Calculated properties

Calculations on FeV4Ge3 (I4/mcm, No. 140) with r²SCAN yield an ωp of 1.03 eV, a root-mean-square Fermi velocity of 1.22 ×10⁵ m/s, a ρλ of 63.7 ×10⁻¹⁶ Ω m², a minimum plasma energy ħω_p of 1.00 eV, a maximum Drude plasma frequency of 1.10 eV and an electrical resistivity times electron mean free path (ρ·λ) for transport along the best axis of 50.3 ×10⁻¹⁶ Ω m².